With Boltzmann equation in r²SCAN, with Ca's mass set to 137.3, we obtain for hexagonal Ca3(BO3)As (P63/mmc) (temperature: 300, mass of: Ca, mass: 137.3) a r2SCAN Boltzmann-transport lattice thermal conductivity κ_lat at 300 K, averaged over x, y and z, with the mass of one element artificially changed of 2.19 W m-1 K-1, a largest eigenvalue of κ_lat (r2SCAN, phonon BTE, T = 300 K, one element's mass altered) of 2.43 W m-1 K-1, a r2SCAN BTE phonon thermal conductivity κ_ph in the direction of poorest heat conduction at 300 K, with one element assigned a different mass of 2.07 W m-1 K-1, a κ_L,max/κ_L,min at 300 K (r²SCAN, BTE, mass of one element modified) of 1.17, an orientationally averaged lattice thermal conductivity κ_l at 300 K with monoisotopic elements and mass substitution on one species (Peierls–Boltzmann equation, r2SCAN) of 2.25 W m-1 K-1 and an average phonon linewidth-to-frequency ratio at 300 K from the r2SCAN Boltzmann transport equation with the mass of one element modified of 3.61 %.
Calculations on tetragonal Cu2AlBS4 (I-4) (temperature: 300, mass of: Cu, mass: 27.0) with Boltzmann equation in r²SCAN+rVV10, with Cu's mass set to 27 yield a r2SCAN Boltzmann-transport lattice thermal conductivity κ_lat at 300 K, averaged over x, y and z, with the mass of one element artificially changed of 11.82 W m-1 K-1, a largest eigenvalue of κ_lat (r2SCAN, phonon BTE, T = 300 K, one element's mass altered) of 12.64 W m-1 K-1, a r2SCAN BTE phonon thermal conductivity κ_ph in the direction of poorest heat conduction at 300 K, with one element assigned a different mass of 11.40 W m-1 K-1, a κ_L,max/κ_L,min at 300 K (r²SCAN, BTE, mass of one element modified) of 1.11, an orientationally averaged lattice thermal conductivity κ_l at 300 K with monoisotopic elements and mass substitution on one species (Peierls–Boltzmann equation, r2SCAN) of 11.89 W m-1 K-1 and an average phonon linewidth-to-frequency ratio at 300 K from the r2SCAN Boltzmann transport equation with the mass of one element modified of 1.70 %.
With Boltzmann equation in r²SCAN+rVV10, with K's mass set to 85.5, we obtain for tetragonal KAlTe2 (I4/mcm) (temperature: 300, mass of: K, mass: 85.5) a r2SCAN Boltzmann-transport lattice thermal conductivity κ_lat at 300 K, averaged over x, y and z, with the mass of one element artificially changed of 1.97 W m-1 K-1, a largest eigenvalue of κ_lat (r2SCAN, phonon BTE, T = 300 K, one element's mass altered) of 3.75 W m-1 K-1, a r2SCAN BTE phonon thermal conductivity κ_ph in the direction of poorest heat conduction at 300 K, with one element assigned a different mass of 1.08 W m-1 K-1, a κ_L,max/κ_L,min at 300 K (r²SCAN, BTE, mass of one element modified) of 3.49, an orientationally averaged lattice thermal conductivity κ_l at 300 K with monoisotopic elements and mass substitution on one species (Peierls–Boltzmann equation, r2SCAN) of 1.99 W m-1 K-1 and an average phonon linewidth-to-frequency ratio at 300 K from the r2SCAN Boltzmann transport equation with the mass of one element modified of 1.43 %.